| Formula | Space group | Theory | Result |
|---|---|---|---|
| Sc5Ge4 | C2/m, No. 12 | DFT (r2SCAN) | volume of the unit cell 354.2 Å³; number of formula units Z 2; volume per atom 19.68 Å³ |
| palladseite (Pd17Se15) | - | DFT (r2SCAN) | unit cell volume (Z = 2) 1224 Å³ |
| Cd4S3Se | I4/mmm, No. 139 | AM05 | conventional cell volume 328.3 Å³; number of atoms in the cell 16; volume per atom 20.52 Å³ |
| V10CoNi | C2/m | r²SCAN+rVV10 | cell volume 300.9 Å³; number of atoms in the cell 24 |